Calculated properties

| Crystal | Symmetry | Case | Functional | Remark | Result |
|---|---|---|---|---|---|
| Ca3AlP3 | P21/c | - | r2SCAN | - | ΔE_hull 12 meV atom⁻¹; cohesive energy Ec 4.12 eV atom⁻¹; ρ 2.44 g/cm³ |
| Ba2FeRuO6 | Fm-3m | - | GW (G0W0 from r2SCAN) | - | calculated Eg^dir 1.63 eV; QP renormalization factor Z_VBM 0.69; QP renormalization factor Z_CBM 0.68 |
| hafnium oxysulfide | #198 | - | r2SCAN | - | static k value 15.4 |
| C_Si at the WSi₂(110)/Si(111) interface | - | 0.49×10¹⁴ per cm² | r2SCAN | the contact is strongly strained; an idealized interface; this method failed its lab check | E_seg (from bulk Si) -0.86 eV; E_seg (relative to bulk WSi₂) -3.02 eV |
| lanthanum yttrium telluride (LaYTe₃) | #63 | (011)-oriented surface, outermost layer Te, subsurface Te and Te, from the bulk band edges | HSE06 | - | surface ionization potential 5.57 eV |
| CuAuTe | C2/m | - | r2SCAN+rVV10 | - | optical absorption per unit volume of a small spherical particle in water between 400 and 700 nm 13 μm²/μm³; optical absorption per unit volume of a small spherical particle in water between 700 and 1350 nm 5.9 μm²/μm³ |
| SrRuTeO₆ | #149 | at 20 GPa | MACE-MPA-0 (machine-learned potential) | without LO-TO splitting | ω_max(Γ) 700 cm^-1 |
| C₁₆H₂₀O | #2 | - | r2SCAN+rVV10 | - | effective electron mass at 24° to the [110] direction 21 m₀; effective electron mass at 10° to the [11̄0] direction 36 m₀ |
| CuCd2GaTe4 | I-42m | - | Boltzmann equation in the hybrid HSE06 | - | fractional contribution of the wave-like channel to κph at room temperature (BTE, HSE06 force constants) 2.22 %; ratio of maximum to minimum directional lattice thermal conductivity at room temperature from the Boltzmann transport equation with HSE06 1.02; smallest principal value of the HSE06 BTE lattice thermal conductivity tensor at room temperature 4.19 W m⁻¹ K⁻¹; HSE06 mean relative line width of the phonon modes at room temperature from the Peierls-Boltzmann equation 1.67 %; HSE06 lattice thermal conductivity κ_lat at room temperature, averaged over x, y and z 4.22 W m⁻¹ K⁻¹ |
| σ-Ni2P2O7 | P21/c | (010) surface, 14.7 Å film | HSE06 | not the ground state | magnetic moment per atom 0.36 Bohr magnetons per atom |
| LuV₀.₇₅Cr₀.₂₅O₃ | #62 | disordered solid solution | HSE06 | - | calculated VBM–CBM gap 2.53 eV |
| Ca₄P₂Te | #122 | n-type carriers | r2SCAN + spin-orbit coupling | - | highest power factor normalised by the relaxation time at room temperature 26 ×10¹⁰ W/(m K² s); highest power factor normalised by the relaxation time at 600 K 48 ×10¹⁰ W/(m K² s); highest power factor normalised by the relaxation time at 900 K 56 ×10¹⁰ W/(m K² s) |
| Cd4SeS3 | R3m | (11-20) surface, ending in Cd4SeS3 over Cd4SeS3, from the bulk band edges | r2SCAN+rVV10 | - | surface ionization potential 6.03 eV |
| C₄H₅N₉Zn | #14 | - | r2SCAN+rVV10 shifted to the HSE06 gap | - | static refractive index n(0) 1.66; high-frequency dielectric constant 2.77; real part of the complex refractive index at 589 nm 1.68; Δn(λ → ∞) 0.054; 589 nm birefringence 0.058; constringence 46 |
| Sr-Mg-Bi compound SrMgBi₂ | #139 | - | r2SCAN+rVV10 | - | CIELAB lightness L* 63; a* value -2; colour coordinate b* -14; C* 15 |
| wurtzite-stannite Cu₂MnSiS₄ | - | - | r2SCAN and PBEsol+U | - | high-frequency dielectric constant 7.40; ionic part of the relative permittivity 1.98; refractive index n 2.72; optical birefringence 0.099; normal-incidence reflectance below the band gap 0.214; electronic polarizability 23.9 Å³ per formula unit |
| indium aluminum antimonide (InAl₃Sb₄) | #156 | +1% biaxial strain in the (11-20) plane | r2SCAN | - | lowest optical phonon frequency at Γ (imaginary shown as negative) 35.16 cm^-1 |
| calcium acetylide-III | #12 | - | r2SCAN | - | dominant Raman mode frequency 1921 cm^-1; percentage of the total Raman spectral area in the strongest line 31; absolute Raman scattering efficiency of the strongest line 450 ×10⁻⁹ per cm per sr; combined scattering efficiency of all Raman-active modes 1500 ×10⁻⁹ per cm per sr; average high-frequency dielectric constant ε∞ 3.67 |
| Tutton salt K₂Zn(SeO₄)₂·6H₂O | - | - | r2SCAN | - | K/μ 2.41; longitudinal sound velocity 4.00 km/s; transverse wave speed cT 2.07 km/s; mean sound velocity vm 2.32 km/s; ΘD 309 K; κ_min 0.91 W m⁻¹ K⁻¹ |
| barium zinc zirconium sulfide (Ba₂ZnZrS₅) | #36 | - | HSE06 + spin-orbit coupling | - | Seebeck coefficient along a at zero doping and T = 900 K -809 uV/K; Sb (undoped, 900 K) 787 uV/K |
| silver fluoride (Ag₂F₅) | #12 | - | r2SCAN | - | elastic modulus c11 97.5 GPa; elastic modulus c12 -3.2 GPa; elastic modulus c13 10.3 GPa; elastic modulus c22 81.3 GPa; elastic modulus c23 37.5 GPa; elastic modulus c33 39.0 GPa |
| hafnium oxide (Hf₄O) | #43 | - | r2SCAN | - | shear modulus μ 79.2 GPa; tensile modulus 201 GPa; Poisson's ratio (μ) 0.27; ρ 13.3 g/cm³; bulk modulus B 145 GPa; universal anisotropy index A^U 0.32 |
| cesium zinc arsenide (CsZn₄As₃) | #123 | at 300 K | r2SCAN | - | phonon thermal conductivity 1.6 W m⁻¹ K⁻¹; lattice thermal conductivity without isotope scattering 1.6 W m⁻¹ K⁻¹; lattice contribution to the thermal conductivity with 100 nm grains 1.3 W m⁻¹ K⁻¹; lattice thermal diffusivity (D_lat) 0.91 mm²/s; constant-volume heat capacity 1.72 MJ/(m³ K); anharmonic phonon line width in % of frequency (heat-capacity-weighted average) 6.6 |
| Ti-Nb-Al compound TiNbAl | #44 | - | LDA | - | density of electronic states g(E) within roughly 0.2 eV on either side of the Fermi level 1.009 states/eV per atom; mean Fermi velocity ⟨vF⟩ 2.950 10⁵ m/s |